Simulation summary

According to DFT-r2SCAN, the strontium palladium germanide SrPd2Ge [R-3m, No. 166] has an interband contribution to ε2 at 3 eV of 5.0 and an interband contribution to ε2 at 5 eV of 5.4.